Simulation summary

r2SCAN+rVV10 predicts that Fm-3m HgF2(110) on F-43m GaP(110) has a work of separation of 2.05 J/m² and a shortest distance across of 1.84 Å.

r2SCAN+rVV10 gives ferroelectric orthorhombic ZrO2(110) on top of monoclinic As2Se3(010) a work of separation of 0.45 J/m², a shortest distance across of 1.92 Å and an interface dipole of -0.39 eV.

r2SCAN+rVV10 gives α-Ta(110) on top of cubic NbC(100) a work of separation of 4.52 J/m², a shortest distance across of 2.17 Å and a contact potential of 1.25 eV.

r2SCAN+rVV10 gives orthorhombic AlInN2(100) [wurtzite (11-20)] on top of β-PbF2(110) a work of separation of 1.65 J/m², a shortest distance across of 1.76 Å and an interface dipole of 1.45 eV.

r2SCAN+rVV10 gives Fm-3m RbCl(100) on Fm-3m KBr(100) a work of separation of 0.366 J/m² and a shortest distance across of 3.19 Å.

r2SCAN+rVV10 predicts that Fd-3m LiZn(111) on F-43m ZnS(110) (remark: this method failed a lab check: work of separation) has a work of separation of 0.95 J/m².

r2SCAN+rVV10 gives cubic PbS(100) on top of rock-salt NiO(100) a work of separation of 0.967 J/m², a shortest distance across of 2.62 Å and an interface dipole of -0.754 eV.

r2SCAN+rVV10 gives trigonal MgI2(0001) on top of hexagonal InN(0001)A a work of separation of 0.297 J/m² and a shortest distance across of 3.34 Å.

r2SCAN+rVV10 predicts that Fd-3m La2Hf2O7(110) on Pnma MoO3(100) has a work of separation of 0.30 J/m², a shortest distance across of 2.35 Å and an interface dipole of -0.87 eV.

r2SCAN+rVV10 gives P6/mmm ZrB2(0001) on Pm-3m TaIr3(111) a work of separation of 6.24 J/m², a shortest distance across of 2.24 Å and a contact potential of 0.732 eV.

r2SCAN+rVV10 gives P21/m Ta2Se3(10-1) on Pnma SrCaSi(100) (remark: this method failed a lab check: work of separation) a work of separation of 0.78 J/m².

r2SCAN+rVV10 predicts that tetragonal V3B2(100) on top of trigonal Te(10-10) (remark: this method failed a lab check: work of separation) has a work of separation of 3.18 J/m².